Calculated properties

- ordered VCuAl₀.₅In₀.₅ (space group P4/nmm, #129), 2/2 superlattice: r²SCAN DOS near EF (about ±0.4 eV) 0.521 states/eV per atom
- Cl2 F1 Rb1 Sn1 (space group P2₁/m, #11): r2SCAN+rVV10 formation energy relative to the convex hull 0.0 meV/atom, E_coh 3.61 eV per atom, ρ_calc 3.85 g cm⁻³, SOC-corrected formation energy -2.046 eV per atom
- RhPtAgIn (space group F-43m): r²SCAN number of electrons in occupied 5s states per In atom 1.2, mean energy of the filled indium 5s states measured from the Fermi level -6.33 eV, number of electrons in occupied 5p states per In atom 2.1, mean energy of the filled indium 5p states measured from the Fermi level -3.76 eV
- Cl6 Cs1 Mo1 Na1 (space group P312, #149), (0001)-plane biaxial strain: +1.2%: MACE-MPA-0 (machine-learned potential) lowest optical phonon frequency at Γ (imaginary shown as negative) 21.53 cm-1